First-principles data

At the r2SCAN meta-GGA level, CrTa₂ (I4/mmm) shows a C11 of 360 GPa, a C12 of 127 GPa, a C13 of 148 GPa, a C33 of 328 GPa, a C44 of 60.4 GPa and a C66 of 48.0 GPa.

At the r2SCAN+U level, a random solid solution of ZnVAlO₄ (I4₁/amd) shows an average V–O nearest-neighbor distance of 2.02 angstrom and an average Al–O nearest-neighbor distance of 1.92 angstrom.

According to r2SCAN meta-GGA, Al₉Ti₂Y₃ (Immm) has an avg. Bader charge (Y) of 1.52 e, an avg. Bader charge (Ti) of 0.79 e and an avg. Bader charge (Al) of -0.68 e.

According to r2SCAN meta-GGA, Rh₂LaGe₂ (P4/nmm) has a Ge 4s orbital occupancy per atom of 1.4, a mean energy of the filled germanium 4s states measured from the Fermi level of -9.10 eV, a Ge 4p orbital occupancy per atom of 2.7 and a mean energy of the filled germanium 4p states measured from the Fermi level of -3.41 eV.

At the r2SCAN+rVV10 level, GaCuAgBS₄ (Pc) shows a magnetic moment per atom of 0.0 μ_B/atom.

At the HSE06 hybrid DFT level, Ca₃O₆As (Cmc2₁) shows a calculated band gap Eg of 2.5 eV.

At the r2SCAN meta-GGA level, SrMn2As2 (I4/mmm) (at 300 K) shows a cubic anharmonicity of the forces at classical thermal amplitudes as a percentage of the harmonic term of 21, a percent of heat-carrying phonon scattering due to four-phonon processes of 17 and a coherence contribution to lattice thermal conductivity in percent of 3.

At the r2SCAN+U+rVV10 level, MnH₂I₄ (P1̄) shows a calculated min. direct gap of 2.97 eV and a calculated Eg (with SOC) of 2.88 eV.

At the HSE06 hybrid DFT level, IrYH₆ (R3̄m) shows a calculated min. direct gap of 3.04 eV.

According to r2SCAN+rVV10, C₁₂H₂₆S₂ (P1̄) has a Pugh's ratio B/G of 1.83, a longitudinal sound velocity of 4.45 km s⁻¹, a transverse speed of sound of 2.50 km s⁻¹, a Debye-averaged speed of sound of 2.78 km s⁻¹, a Debye characteristic temperature of 416 K and a minimum lattice thermal conductivity of 1.3 W/(m·K).

According to r2SCAN meta-GGA, CoLu₄B₁₃ (P4/mnc) has a 450 nm reflectance of 35 %, a 550 nm reflectance of 44 %, a 633 nm reflectance of 45 % and a 650 nm reflectance of 45 %.

According to r2SCAN meta-GGA, Zn₃Cu₂Gd (P6/mmm) has an avg. Bader vol. (Gd) of 18.1 Å^3, an avg. Bader vol. (Cu) of 14.9 Å^3 and an avg. Bader vol. (Zn) of 15.7 Å^3.